HSE06+D3 run on chlorothiazide (C7H6ClN3O4S2) (P1) finished: computed band-gap energy = 4.57 eV
DFT (r2SCAN) run on Zn4Au3Pd (Pmma) finished: g(E_F) = 0.26 per eV per atom
r²SCAN + spin-orbit coupling run on ZnCd4S5 (R3m) finished: intrinsic Seebeck coefficient along the a axis at 900 K = -620 uV/K, Seebeck coefficient along c at zero doping and T = 900 K = -834 uV/K
DFT (r2SCAN) run on Cu3Ni2Eu (P6/mmm) finished: E_form = -0.10 eV per atom
r²SCAN+rVV10 run on Au5Sb4 (I4/m) finished: atomic volume = 24.2 A^3/atom
DFT (r2SCAN) run on MgGaON (Pca21), at 300 K finished: percentage ratio of third-order to harmonic forces under classical thermal sampling = 16, four-phonon scattering as a percentage of all scattering of heat-carrying phonons = 3, tunnelling contribution as a percentage of thermal conductivity = 0.00
r²SCAN+rVV10 run on Rb8Sb2Po (Immm) finished: electron occupation of the 4p subshell per rubidium atom = 6.0, VBM-referenced center of mass of the occupied Rb 4p partial DOS = -12.38 eV, electron occupation of the 5s subshell per antimony atom = 1.8, VBM-referenced center of mass of the occupied Sb 5s partial DOS = -7.20 eV, electron occupation of the 5p subshell per antimony atom = 4.8, VBM-referenced center of mass of the occupied Sb 5p partial DOS = -0.34 eV
r²SCAN+rVV10 run on Mo3HgSe6 (0001) (P-3m1) finished: surface energy γ = 0.26 J/m^2
HSE06 + spin-orbit coupling run on AlxGa1−xAs (x = 0.8125)/InxAl1−xAs (x = 0.0625) heterojunction, (001) orientation, at the in-plane lattice constant of AlAs0.5625P0.4375 finished: conduction band step from Al0.8125Ga0.1875As to In0.0625Al0.9375As = -0.081 eV, valence band step from In0.0625Al0.9375As to Al0.8125Ga0.1875As = 0.039 eV, computed E_g(Al0.8125Ga0.1875As) = 1.849 eV, computed E_g(In0.0625Al0.9375As) = 1.808 eV
r²SCAN + spin-orbit coupling run on Al3GaN4 (P-43m), p-type carriers finished: thermoelectric power (TEP) at 300 K with doping of 1e+18 per cubic centimetre = 729 uV/K, thermoelectric power (TEP) at 300 K with doping of 1e+19 per cubic centimetre = 531 uV/K, thermoelectric power (TEP) at 300 K with doping of 1e+20 per cubic centimetre = 333 uV/K, thermoelectric power (TEP) at 300 K with doping of 1e+21 per cubic centimetre = 144 uV/K
r²SCAN+rVV10 run on PuY2Na3Se6 (C2/m) finished: E above hull = 1 meV/atom, cohesive energy E_c = 4.58 eV per atom, volumetric mass density = 5.22 g cm⁻³, ΔE_f with SOC = -1.909 eV per atom
DFT (r2SCAN) run on RuZnTeO6 (P4_2nm) finished: square root of the per-axis mean-square displacement (MSD) of Zn at 0 K = 0.040 Å, square root of the per-axis mean-square displacement (MSD) of Ru at 0 K = 0.029 Å, square root of the per-axis mean-square displacement (MSD) of Te at 0 K = 0.027 Å, square root of the per-axis mean-square displacement (MSD) of O at 0 K = 0.053 Å
r²SCAN+rVV10 run on amorphous HfScSiON (29.8 at.% Hf, 7.9 at.% Sc, 2 at.% Si, 30.2 at.% O and 30.2 at.% N) (remark: a learned potential made the glass) finished: specific heat capacity in the harmonic approximation at 100 K = 0.118 J/(g K), specific heat capacity in the harmonic approximation at 150 K = 0.175 J/(g K), specific heat capacity in the harmonic approximation at 200 K = 0.220 J/(g K), specific heat capacity in the harmonic approximation at 250 K = 0.255 J/(g K), specific heat capacity in the harmonic approximation at 300 K = 0.281 J/(g K), specific heat capacity in the harmonic approximation at 400 K = 0.314 J/(g K)
DFT (r2SCAN) run on Au4Ca5Ge (P4/mmm) finished: dip position in the reflection spectrum = 410 nm, R_min at the reflectivity dip = 37 %
r²SCAN + spin-orbit coupling run on Zr3Sr5F22 (P2_12_12) finished: spin splitting of the valence band = 0.00 meV, conduction-band spin splitting = 0.00 meV
DFT (r2SCAN) run on Ca4GeN4 (-1 1 3) (P-1), terminated by CaN over Ca3GeN3, from the bulk band edges finished: conduction band minimum below the vacuum level = 1.47 eV
DFT (r2SCAN) run on Np2Fr2O7 (C2/m) finished: valence-band separation E_v1 − E_v2 within the VBM spin channel = 0.50 eV
r²SCAN+rVV10 with HSE06 band edges run on Zn3CdTe4 (P-43m), antisite Te on the Cd sublattice (remark: further charges may be stable) finished: no-phonon line energy for hole trapping by the defect in charge state -2 = 1.41 eV, reorganisation energy λ for hole capture by a centre of charge -2 = 0.32 eV, average phonon energy for hole capture in charge state -2 = 14 meV, lower-bound Huang-Rhys factor for capture of a hole by the defect with charge -2 = 23.1, classical barrier for nonradiative hole capture in charge state -2 = 0.92 eV, vertical emission energy for radiative hole capture by the -2 state = 1.09 eV
r²SCAN+rVV10 run on La4Sb2AsTe (P2/m) (remark: metallic, and in good metals electrons carry most of the heat) finished: B/G = 1.75, compressional wave velocity = 4.18 km/s, transverse speed of sound = 2.38 km/s, average sound speed v_avg = 2.64 km/s, Debye temp. = 245 K, minimum phonon thermal conductivity = 0.48 W m-1 K-1
r²SCAN+rVV10 run on SeF (P1) finished: E above hull = 40 meV/atom, cohesive energy E_c = 2.90 eV per atom, volumetric mass density = 4.01 g cm⁻³
hybrid DFT (HSE06) run on CaHf4O9 (P-1) finished: computed direct gap E_g^dir = 5.95 eV
DFT (r2SCAN) run on In8P4As3Sb (P3m1), Se-for-As substitution (site 3 of 3), sublattice concentration 1/9 finished: lattice parameter a = 4.294 Å, unit cell dimension c = 28.12 Å, average bond length at the dopant site (4 nearest neighbors) = 2.750 Å, volumetric strain based on volume per atom = 0.644 %
r²SCAN + spin-orbit coupling run on Zn4MgTe5 (P3m1) finished: intrinsic Seebeck coefficient along the a axis at 900 K = -601 uV/K
DFT (r2SCAN) run on InZr3N (C2/m) finished: C_abs/V of a small sphere in water (400–700 nm) = 14 μm²/μm³, C_abs/V of a small sphere in water (700–1350 nm) = 4.9 μm²/μm³
r²SCAN + spin-orbit coupling run on MoLiCsBr6 (C2) finished: orbital moment of Mo with magnetisation in the [0.46 0 1] direction = -0.126 μ_B, orbital magnetic moment of molybdenum with spins along the b axis = -0.110 μ_B
DFT (r2SCAN) run on IrThSi3 (I4mm) finished: SC gap = 0.25 meV, relative spread of the superconducting gap = 39 %, London penetration length = 65 nm, superconducting coherence length = 290 nm, electronic heat capacity coefficient renormalised by electron-phonon coupling = 6.3 mJ/(K² mol of formula units), Fermi-level density of states g(E_F) summed over spin = 0.35 per eV per atom
DFT (r2SCAN) run on Tc2MoHf (3 3 1) (Fm-3m) finished: work function Φ = 4.20 eV
r²SCAN+rVV10 run on InSnAsSe (P3m1) finished: hole effective mass (harmonic mean over directions) = 0.188 m_0
DFT (r2SCAN) run on GaMnV6 (1 1 1) (Pm-3), terminated by Ga over 3 V and, on the other side, terminated by 3 V over Mn finished: avg. surface energy γ_s = 2.81 J/m^2, azimuthally averaged mean surface stress (tensile > 0) = 1.6 N/m
DD-RSH-CAM with spin-orbit coupling run on Ba2NF (R-3m) finished: computed band-gap energy = 2.59 eV
DFT (LDA) run on LaInRb2I6 (R3), pressure: 1 GPa finished: softest optical mode frequency at q = 0 (negative if unstable) = 28.45 cm^-1
DFT (r2SCAN) run on Zn4CdS5 (Imm2) finished: volumetric mass density = 4.30 g cm⁻³, energy relative to the most stable decomposition products = 11 meV/atom, cohesive energy E_c = 3.11 eV per atom